First-principles data

Crystal  Space group  System  Functional  Remark  Result  lab value
Rb3ErP2O8  P-3m1  -  r2SCAN meta-GGA  has imaginary modes; without LO-TO splitting  highest Γ-point phonon frequency 1148 cm⁻¹  -
wolframite-type TaScO4  -  Ta antisite on the Sc site (Ta_Sc), at the defect's most favorable μ limit  r²SCAN with HSE06 band edges  -  formation energy for E_F in the middle of the band gap -2.37 eV  -
MoLiNa2F6  Fm-3m  -  r²SCAN+D3(BJ)  -  CBM effective mass 0.59 mₑ  -
stannite SnZnCu2S4  -  -  r²SCANh  -  magnetic moment 0.0 μB/atom  -
Ba3Sr5  Cmmm  -  r2SCAN meta-GGA  -  C11 12.5 GPa; C12 9.0 GPa; C13 9.7 GPa; C22 13.1 GPa; C23 9.8 GPa; C33 11.7 GPa  -
CuAlTe2  I-42d  Al on Te's site  r²SCAN+rVV10 with HSE06 band edges  further charges may be stable  number of unpaired electrons in the 0 charge state 1; number of unpaired electrons in the -1 charge state 0.00; number of unpaired electrons in the -2 charge state 1  -
Ga5P3Se3  Pmm2  substitutional Mn impurity at the Ga site (Mn_Ga), at (x, y, z) = (0, 0.34, 0.01), Wyckoff 2g  r²SCAN with HSE06 band edges  -  PL FWHM (300 K, electron capture, initial charge 0) 0.26 eV  -
BiRh2Y  P4/mmm  -  r2SCAN meta-GGA  -  relative change in magnetic moment per unit volumetric strain, (dM/M)/(dV/V) 4.62; bulk modulus (K) 126 GPa  -
CaBiO4CF  Pcca  -  r2SCAN meta-GGA  has imaginary modes  high-frequency dielectric constant ε_∞ 3.77; index of refraction (n) 1.94; Δn 0.149; sub-bandgap reflectance 0.102; electronic dipole polarizability 11.2 Å³ per formula unit; highest polar longitudinal optical phonon frequency 1539 cm⁻¹  -
rocksaline MoMgN2  -  calculated at 300 K  r2SCAN meta-GGA  -  κ_ph 55 W/mK; isotopically pure lattice thermal conductivity 67 W/mK; κ_ph with boundary scattering for 100 nm grains 29 W/mK; lattice thermal diffusivity 19 mm²/s; volumetric heat capacity at constant volume 2.90 MJ/(m³ K); heat-capacity-weighted anharmonic linewidth-to-frequency ratio in percent 0.42  -
amorphous Al0.54Ba0.25Si0.16Sr0.05O1.187N0.162  -  -  r²SCAN+rVV10  a learned potential made the glass  harmonic heat capacity at 100 K 0.211 J/g·K; harmonic heat capacity at 150 K 0.310 J/g·K; harmonic heat capacity at 200 K 0.391 J/g·K; harmonic heat capacity at 250 K 0.457 J/g·K; harmonic heat capacity at 300 K 0.510 J/g·K; harmonic heat capacity at 400 K 0.583 J/g·K  -
zinc-blende CdTe  F-43m  Cl on Te's site, in the growth that favours it most  r²SCAN+rVV10 with HSE06 band edges  further charges may be stable  formation energy for E_F in the middle of the band gap 0.51 eV  -
Ti4CdCu3O12  Im-3  -  r²SCAN+U  -  largest local spin moment inside an integration sphere 0.69 μB  -
Sn3SrTe4  R-3m  -  r²SCAN+rVV10  -  ρ 5.97 g/cm3; cohesive energy 3.49 eV per atom  -
CdP2  Pna21  O on P's site, site 4a at 0.01 0.73 0.15  HSE06 hybrid DFT  -  charge-state transition level (+1/−1) referenced to the VBM 1.16 eV; charge-state transition level (+1/−1) under the CBM 0.95 eV  -
Rb2KCdF6  P21/c  -  r2SCAN meta-GGA  -  K quadrupolar coupling magnitude 0.307 MHz; highest pure quadrupole resonance frequency of potassium 0.163 MHz; principal EFG component V_zz at the Cd site 0.42 ×10²¹ V/m²; η_Q(Cd) 0.59  -
antifluorite Rb2S  Fm-3m  -  r2SCAN meta-GGA  -  ρ 2.87 g/cm3; energy relative to competing phases -410 meV/atom; cohesive energy 2.70 eV per atom  density = 2.91 g/cm³ (cubic, 298 K), cohesive energy = 189 kcal/mol (antifluorite)
P(010) on a RbI(110) substrate  -  -  r²SCAN+rVV10  -  work of separation 0.244 J m-2; shortest interatomic distance across the interface 3.57 Å; interfacial dipole energy 0.287 eV  -
CrRhZnGa  F-43m  -  r2SCAN meta-GGA  -  modulus of rigidity (G) 69.4 GPa; modulus of elasticity 181 GPa; Poisson's coefficient ν 0.31; ρ 8.79 g/cm3; bulk modulus (K) 156 GPa; universal anisotropy factor A_U 2.5  -
WCa3N3  P6_3/m  -  r2SCAN meta-GGA  -  principal EFG component V_zz at the N site 4.06 ×10²¹ V/m²; η_Q(N) 0.73; N quadrupolar coupling magnitude 2.01 MHz; highest pure quadrupole resonance frequency of nitrogen 1.87 MHz  -
diamond-cubic Si  -  Mo_i diffusion, net charge 0  r2SCAN meta-GGA  At the highest saddle the closed shell isn't the lowest electronic state; If the spin changes on the way, to 2 unpaired electrons, the barrier in r2SCAN could be as low as 2.26 eV; If the spin changes on the way, to 2 unpaired electrons, the barrier in HSE06 could be as low as 2.20 eV; If the spin changes on the way, to 4 unpaired electrons, the barrier in r2SCAN in the smaller cell could be as low as 2.32 eV  migration barrier for 3D diffusion 2.60 eV  -
Pd3S  Cmcm  dilute substitutional La impurity at the Pd site (La_Pd)  r2SCAN meta-GGA  -  solution enthalpy at the solid solubility limit 2.15 eV; volume change 13.4 Å³ per solute atom  -
N-Nb2O5  -  -  rev-vdW-DF2  -  ΔE_f -2.8 eV per atom  Nb2O5 (phase not stated): formation enthalpy = -1901.6 kJ/mol (298 K)
NiNb3Si3  C2/m  -  r2SCAN meta-GGA  metallic, and in good metals electrons carry most of the heat  bulk/shear modulus ratio 1.96; longitudinal wave velocity 7.12 km/s; v_t 3.92 km/s; mean sound speed 4.37 km/s; Debye temperature (Θ_D) 534 K; amorphous limit of the lattice thermal conductivity 1.4 W/mK  -
AuRh6Hf5  Immm  -  r2SCAN meta-GGA  -  σ_abs/V for a small spherical nanoparticle in water at λ = 400–700 nm 13 μm²/μm³; σ_abs/V for a small spherical nanoparticle in water at λ = 700–1350 nm 6.2 μm²/μm³  -
Ag2SrF11  I4/mcm  -  r²SCAN shifted to the HSE06 gap  -  calculated onset energy in excess of the band gap E_g 0.02 eV; absorption threshold for vertical transitions at α = 10 μm⁻¹ 1.86 eV; ideal solar cell efficiency η (thickness L = 0.5 μm, direct absorption) 25.6 %  -
Nb4CaO6  P4/mmm  -  r2SCAN meta-GGA  -  C11 470 GPa; C12 103 GPa; C13 98.6 GPa; C33 311 GPa; C44 58.3 GPa; C66 112 GPa  -
Li2O(111) on a 4H SiC(0001)B substrate, lattice match 3  -  -  r²SCAN+rVV10  -  work of separation 2.27 J m-2; shortest interatomic distance across the interface 1.65 Å; interfacial dipole energy -3.07 eV  -
Ga3Zn4PtCa2  P-4m2  -  r2SCAN meta-GGA  -  hyperbolic bandwidth 0.00 eV; ⟨ε_2^inter⟩ (800–2500 nm) 41  -
ordered Mg0.75Zn0.25Se  P-43m  -  PBEsol+D3  -  direction-averaged hole mass m_h (harmonic mean) 0.420 mₑ; shear modulus (VRH average) 16.83 GPa; E_VRH 45.91 GPa; elastic constant C11 69.16 GPa; elastic constant C12 49.86 GPa; elastic constant C44 24.42 GPa  -
Sn3Pt4Ba2As  P-4m2  -  r2SCAN meta-GGA  -  principal EFG component V_zz at the Ba site -1.59 ×10²¹ V/m²; η_Q(Ba) 0.68; Ba quadrupolar coupling magnitude 9.07 MHz; highest pure quadrupole resonance frequency of barium 4.87 MHz; principal EFG component V_zz at the As site -9.56 ×10²¹ V/m²; η_Q(As) 0.00  -
GaMgAgTe3  C222_1  -  HISS  -  HISS-predicted energy gap 2.06 eV; calculated difference between the lowest direct and fundamental band gaps (E_dir − E_g) in HISS 0.00 eV  -